We ran PET-OMat-S (machine-learned potential) on rhombohedral Sr4Pd2Au (space group R3m) (ordered, space group R3m, 50% unlike pairs) and found that its average volume per atom is 31 Å3/atom. We ran HSE on triclinic Na7Al3O8 (space group P-1) and found that its calculated smallest direct gap is 4.54 eV and its bandgap calculated with spin–orbit coupling (SOC) is 4.51 eV. We ran r²SCAN+U on triclinic Fe21Ti9O40 (space group P1) and found that its average volume per atom is 11 Å3/atom. When electrons in ZnPSeS2 (space group C2/m) is calculated with HSE06 + spin-orbit coupling, the thermopower S with 1e+18 carriers/cm³ at 300 K is -334 μV K⁻¹, the thermopower S with 1e+19 carriers/cm³ at 300 K is -153 μV K⁻¹, the thermopower S with 1e+20 carriers/cm³ at 300 K is -58 μV K⁻¹ and the thermopower S with 1e+21 carriers/cm³ at 300 K is -53 μV K⁻¹. We ran GGA-PBEsol on monoclinic InFeTa2O8 (space group Cm) and found that its average volume per atom is 14 Å3/atom. When cubic Rb2InBiBr6 (space group Fm-3m) is calculated with evGW0@r²SCAN, the onset of the high-absorption region (α ≥ 10/μm) is 2.419 eV, the 589 nm reflectivity is 20.51 %, the RI at 589 nm is 2.595, the optical extinction coefficient at a wavelength of 589 nm is 0.366, the RI at 193 nm is 1.501 and the optical extinction coefficient at a wavelength of 193 nm is 0.846. When fluorite CaF2(110) grown on tetragonal ZnSnP2(110) is calculated with r²SCAN+rVV10 with HSE06 band edges, the Ev(CaF2) - Ev(ZnSnP2) is -5.12 eV and the Ec(CaF2) - Ec(ZnSnP2) is 2.66 eV. We ran r²SCAN + spin-orbit coupling on orthorhombic Ni5IrPt6 (space group Immm) and found that its magnetocrystalline anisotropy K is 2.07 MJ/m³, its magnetocrystalline anisotropy (MCA) is 0.35 meV per magnetic atom, its μ₀H_a is 10 T, its κ (magnetic hardness) is 3.09, its theoretical (BH)_max is 54 kJ/m³ and its spin contribution to the magnetization is 0.52 T.